First-principles data

amorphous Si4O5N2, Sb on Si's site; HSE06 hybrid DFT (remark: this method missed its lab check in oxides; a learned potential made the glass; HSE06 spreads holes too much in silica; only 3 of 6 sites gave a value); standard deviation over sites of the vertical level above valence band (charge -1 to 0) 0.25 eV
amorphous InGaZnO (atomic ratio In:Ga:Zn:O = 14.3:14.3:14.3:57.1), Os on the In site (Os_In); HSE06 hybrid DFT (remark: this method missed its lab check; a learned potential made the glass); standard deviation over sites of the vertical level above valence band (charge +3 to +2) 0.31 eV; standard deviation over sites of the vertical level above valence band (charge +1 to +2) 0.40 eV; standard deviation over sites of the vertical level above valence band (charge 0 to +1) 0.42 eV